{"formula": "Sc₈CuGa₂", "sg": "C2/m", "xc": "r²SCAN", "Sc 3d PDOS at E_F (states/eV/Sc atom)": 0.73, "Cu 3d PDOS at E_F (states/eV/Cu atom)": 0.13, "Ga 4s PDOS at E_F (states/eV/Ga atom)": 0.009, "Ga 4p PDOS at E_F (states/eV/Ga atom)": 0.14}
{"formula": "Mg5Zn2In", "sg": "I4/mcm", "xc": "r²SCAN", "Zn 3d PDOS at E_F (states/eV/Zn atom)": 0.005, "In 5s PDOS at E_F (states/eV/In atom)": 0.073, "In 5p PDOS at E_F (states/eV/In atom)": 0.49}
{"formula": "MnPd₂Au₅", "sg": "Pbam", "xc": "r²SCAN", "Mn 3d PDOS at E_F (states/eV/Mn atom)": 0.14, "Pd 4d PDOS at E_F (states/eV/Pd atom)": 0.17, "Au 5d PDOS at E_F (states/eV/Au atom)": 0.087}
{"formula": "W4Co2C", "sg": "Fd-3m", "xc": "r²SCAN", "W 5d PDOS at E_F (states/eV/W atom)": 0.44, "Co 3d PDOS at E_F (states/eV/Co atom)": 0.45, "C 2p PDOS at E_F (states/eV/C atom)": 0.082}
{"formula": "MgIr₄Al₃", "sg": "P4/mmm", "xc": "r²SCAN", "Ir 5d PDOS at E_F (states/eV/Ir atom)": 0.15, "Al 3p PDOS at E_F (states/eV/Al atom)": 0.085}
{"formula": "TaNbMo₆", "sg": "P4/mmm", "xc": "r²SCAN", "Ta 5d PDOS at E_F (states/eV/Ta atom)": 0.26, "Nb 4d PDOS at E_F (states/eV/Nb atom)": 0.27, "Mo 4d PDOS at E_F (states/eV/Mo atom)": 0.50}
{"formula": "Mg7In12Sn", "sg": "R-3", "xc": "r²SCAN", "In 5s PDOS at E_F (states/eV/In atom)": 0.14, "In 5p PDOS at E_F (states/eV/In atom)": 0.40, "Sn 5s PDOS at E_F (states/eV/Sn atom)": 0.080, "Sn 5p PDOS at E_F (states/eV/Sn atom)": 0.52}
{"formula": "HfIrPt", "sg": "Cmcm", "xc": "r²SCAN", "Hf 5d PDOS at E_F (states/eV/Hf atom)": 0.45, "Ir 5d PDOS at E_F (states/eV/Ir atom)": 0.63, "Pt 5d PDOS at E_F (states/eV/Pt atom)": 0.34}